Calculated properties

Crystal  Symmetry  Method  Area-normalized exfoliation energy [meV/Å²]  Exfoliation energy [meV per atom]  Single-layer electronic density of states at the Fermi energy [per eV per atom]  VB–CB overlap (monolayer) [eV]  Monolayer work function [eV]
PdS6Ta2  C2/m, no. 12  r2SCAN+rVV10  22.2  74  0.08  0.06  5.69